Simulation summary

Crystal	Space group	Case	Method	Remark	Result	measured
Pbcn MgTe2O5(001) on Fd-3m Y2Ti2O7(110)	-	-	r²SCAN+rVV10	-	ideal work of separation 0.700 J/m2; shortest interatomic distance across the interface 2.08 Å; potential step due to the interface dipole 0.138 eV	-
SrCaSi	Pnma	Eu on Ca's site	r²SCAN with HSE06 band edges	-	number of singly occupied orbitals in the +1 charge state 6; number of singly occupied orbitals in the 0 charge state 7	-
PtGe on a BP(001) substrate	-	-	DFT-r2SCAN	-	γ_int 0.675 J/m2	-
CsMgPdCl6	C2	-	DFT-HSE06	-	theoretical minimum direct band gap 1.89 eV	-
La2Th	I4/mmm, no. 139	-	DFT-r2SCAN	-	imaginary part of the dielectric constant due to interband transitions at 0.5 eV 106; imaginary part of the dielectric constant due to interband transitions at 0.75 eV 78; imaginary part of the dielectric constant due to interband transitions at 1 eV 72; imaginary part of the dielectric constant due to interband transitions at 1.25 eV 53; imaginary part of the dielectric constant due to interband transitions at 1.5 eV 43; imaginary part of the dielectric constant due to interband transitions at 2 eV 26	-
TiV5	C2/m, no. 12	-	DFT-PBEsol	-	atomic volume 13 Å³/atom	-
ErCu2Si2	I4/mmm, no. 139	-	DFT-r2SCAN	-	unscreened Drude plasma energy 5.01 eV; lowest bare plasma energy over all polarisations 4.88 eV; lowest plasmon energy ħω_pl 17.06 eV; solar absorptivity of the opaque material 46 %; visible light transmittance of a 10 nm film 29 %; hyperbolic window width 0.00 eV	-
P63/mcm Hf5Ge3(10-10) on R3m MoS2(0001)	-	-	r²SCAN+rVV10	-	shortest interatomic distance across the interface 2.49 Å; potential step due to the interface dipole -1.12 eV	-
ScMg2Rh5P2	P4/mbm, no. 127	-	DFT-r2SCAN	-	Fermi-level density of states 0.32 per eV per atom	-
WC-type tantalum monocarbide	-	-	PET-OMat-S (machine-learned potential)	-	minimum optical phonon frequency ω_min at the Γ point (imaginary modes negative) 414.1 cm-1	-
BaSrGe	Pnma, no. 62	-	HSE06+SOC	-	undoped electrical conductivity over relaxation time at room temperature 0.0012 ×10¹⁸ per Ω m s; undoped electrical conductivity over relaxation time at 600 K 0.10 ×10¹⁸ per Ω m s; undoped electrical conductivity over relaxation time at 900 K 0.55 ×10¹⁸ per Ω m s	-
CrBr2	C2/m	(001) surface, ending in Br over Cr, from the bulk band edges	r²SCAN+U+rVV10	-	E_vac − E_CBM 4.2 eV	-
Sc3In2Al2N7	R-3m, no. 166	under biaxial strain of +2% in the (0001) plane, other dimensions fixed	DFT-HSE06	-	minimum optical phonon frequency ω_min at the Γ point (imaginary modes negative) 72.40 cm-1	-
ZrSiO4	-	neutral O vacancy, zircon-type, charge 0	CCSD(T) embedded in RPA+	this method missed its lab check	E_f (μ = 1/2 E(O2), free molecule) 6.41 eV	-
MnV2Te6	C2/m, no. 12	-	r²SCAN+rVV10	-	number of electrons in occupied 3d states per Mn atom 5.5; mean energy of the filled manganese 3d states measured from the Fermi level -3.35 eV; number of electrons in occupied 3d states per V atom 3.9; mean energy of the filled vanadium 3d states measured from the Fermi level -1.77 eV; number of electrons in occupied 5s states per Te atom 1.9; mean energy of the filled tellurium 5s states measured from the Fermi level -11.22 eV	-
MnOF	P41212, no. 92	300 K	r²SCAN+U	-	lattice thermal conductivity (κ_l) along [100] 10 W/(m·K); lattice contribution to the b-axis thermal conductivity 10 W/(m·K); lattice thermal conductivity along the c axis 15 W/(m·K)	-
Sr6ZrO8	Fm-3m, no. 225	-	rigid-ion Morse (force field)	-	bulk modulus B 71 GPa	-
Ca2CdBiP	Cmc21, no. 36	-	r²SCAN+rVV10	-	electron DOS effective mass 0.16 m_e; conduction-band effective DOS at room temperature 1.6e+18 cm^-3; energy separation between the two lowest conduction bands 0.38 eV; hole effective mass m_h* 0.42 m_e; m_h* (DOS) 1.6 m_e; effective density of states in the valence band at room temperature 5e+19 cm^-3	-
K4NaAuP2	P63/mmc, no. 194	-	r²SCAN+rVV10	-	energy above the ground-state hull 46 meV atom⁻¹; crystal binding energy relative to isolated atoms 2.42 eV/atom; D_calc 3.01 g/cm3; heat of formation with spin-orbit effects included -0.456 eV/atom	-
ZnAl2SiP4	I-42m, no. 121	in the ZnGa2SiP4 lattice	MACE-MPA-0+D3(BJ) (machine-learned potential)	-	minimum optical phonon frequency ω_min at the Γ point (imaginary modes negative) 115.9 cm-1	-
aluminum nitride	Fm-3m, no. 225	-	PBEsol on HSE06 bands+SOC	-	electron mobility averaged over all directions at room temperature 797.1 cm²/Vs; longitudinal electron mobility (parallel to stress, 300 K) 797.1 cm²/Vs; average electron mobility perpendicular to the stress at room temperature 797.1 cm²/Vs; p-type carrier mobility at room temperature (orientational average) 70.16 cm²/Vs; hole mobility parallel to the applied stress at room temperature 70.16 cm²/Vs; average hole mobility perpendicular to the stress at room temperature 70.16 cm²/Vs	AlN (P63mc): electron mobility 426 cm²/(V s); AlN (wurtzite, P63mc): hole mobility 14 cm²/(V s) (highest value)
Sr2ZnMoO6	I4/m	holes	r²SCAN+SOC	-	Seebeck coefficient S at room temperature and doping concentration 1e+18 cm⁻³ 729 μV K⁻¹; Seebeck coefficient S at room temperature and doping concentration 1e+19 cm⁻³ 530 μV K⁻¹; Seebeck coefficient S at room temperature and doping concentration 1e+20 cm⁻³ 334 μV K⁻¹; Seebeck coefficient S at room temperature and doping concentration 1e+21 cm⁻³ 151 μV K⁻¹	-
Zr3Bi2N2	R-3m, no. 166	-	DFT-r2SCAN	-	D_calc 8.82 g/cm3; energy above the convex hull of competing phases 81 meV atom⁻¹; crystal binding energy relative to isolated atoms 5.65 eV/atom; total density of states (TDOS) at E_F 0.34 per eV per atom	-
R-3m CdCN2(01-12) on I-42m Zr3GeO8(001)	-	-	r²SCAN+rVV10	-	ideal work of separation 0.94 J/m2; shortest interatomic distance across the interface 2.17 Å; potential step due to the interface dipole -0.99 eV	-